Computed values

Formula, Space group, System, Method, Result, lab value
LaPt₂Si, "I4₁/amd, #141", -, DFT (r2SCAN), density 11.58 g/cm³; energy above competing phases -30 meV/atom; cohesive energy 6.22 eV/atom; states at Fermi level 0.53 per eV per atom, -
Mg₂NbNiB₄, "R3̄m, #166", -, DFT (r2SCAN), density 4.63 g/cm³; cohesive energy 5.23 eV/atom; states at Fermi level 0.20 per eV per atom, -
perovskite CaHfO₃, -, -, DFT (PBE), density 6.82 g/cm³; energy above competing phases -34 meV/atom; cohesive energy 6.88 eV/atom, -
SrMg₄PbSb₂, "R3̄m, #166", spin polarization neglected, DFT (r2SCAN), density 4.56 g/cm³; cohesive energy 2.72 eV/atom, -
SrPdSb, "Pnma, #62", -, DFT (r2SCAN), density 7.02 g/cm³; energy above competing phases 27 meV/atom; cohesive energy 3.80 eV/atom; states at Fermi level 0.53 per eV per atom, -
RbAuO₂, "Cmcm, #63", -, r2SCAN+rVV10, density 6.34 g/cm³; energy above competing phases -99 meV/atom; cohesive energy 3.48 eV/atom, "density = 6.2 g/cm³ (KCuO2 type, X-ray diffraction)"
CsBe₄As₃, "P4/mmm, #123", -, r2SCAN+rVV10, density 4.41 g/cm³; energy above competing phases -38 meV/atom; cohesive energy 3.55 eV/atom, -
Ni₃O₄, "C2/m, #12", -, r2SCAN+U, density 5.79 g/cm³; states at Fermi level 0.19 per eV per atom, -
MnMo₂O₇, "P312, #149", -, r2SCAN+U, density 3.15 g/cm³; energy above competing phases 54 meV/atom, -
U₂CoBiSb₃, "P4̄m2, #115", -, r2SCAN+rVV10, density 10.43 g/cm³; energy above competing phases 6 meV/atom; cohesive energy 4.43 eV/atom; states at Fermi level 0.71 per eV per atom, -
Ca(NH₂)₂, "C2/m, #12", -, r2SCAN+rVV10, density 1.87 g/cm³; energy above competing phases 10 meV/atom; cohesive energy 3.72 eV/atom, "Ca(NH2)2 (anatase type, I41/amd): density = 1.74 g/cm³ (pycnometry)"
SrAl₂H₂, "P3̄m1, #164", -, r2SCAN+rVV10, density 2.86 g/cm³; energy above competing phases 29 meV/atom; cohesive energy 3.20 eV/atom; states at Fermi level 0.05 per eV per atom, -